Simulation summary

Formula & Space group & Functional & Result \\
\hline
TcRu & P-6m2 & r2SCAN & unit cell volume (2 atoms) 27.64 Å³ \\
Sc3S4 & No. 65 & r2SCAN & volume of the conventional unit cell (14 atoms) 280.1 Å³; volume per atom 20.01 Å³ \\
Mo2GeC & No. 166 & r2SCAN & unit cell volume (hexagonal axes, Z = 3) 161.3 Å³ \\
BaBiCuS3 & No. 63 & r2SCAN & conventional cell volume 578.3 Å³; number of atoms in the cell 24 \\
HfTiCu & No. 107 & PBEsol & unit cell volume 98.63 Å³; number of atoms in the cell 6 \\
SrAgAl6 & No. 123 & HSE06 & cell volume 166.5 Å³; number of formula units Z 1 \\
Cs2I3BrF2 & No. 107 & r2SCAN+rVV10 & cell volume (Z = 2) 578.5 Å³ \\
YBi11W4Te4O42 & No. 1 & r2SCAN+U & unit cell volume (62 atoms) 824.0 Å³ \\
CuAu-type InGaP2 & - & GFN1-xTB (tight binding) & volume of the conventional unit cell 96.25 Å³; number of atoms in the cell 4 \\
HgIn4I2Br2 & No. 12 & r2SCAN+rVV10 & volume of the conventional unit cell 606.2 Å³; number of formula units Z 2 \\
Ti6C5 & No. 12 & PBEsol & unit cell volume (Z = 2) 238.4 Å³ \\
MgYPd & No. 194 & r2SCAN & volume of the conventional unit cell (Z = 2) 129.6 Å³ \\
Pb2Bi & No. 191 & PET-OMAD-S (machine-learned potential) & unit cell volume 90.63 Å³; number of formula units Z 1 \\
BiW2O6 & No. 123 & r2SCAN & unit cell volume 119.6 Å³; number of formula units Z 1 \\
Hf2TeO6 & No. 14 & r2SCAN+D4 & unit cell volume (Z = 4) 446.4 Å³ \\
Ba2SiO4 & P21/m & OFR2 & conventional cell volume 238.0 Å³; number of atoms in the cell 14 \\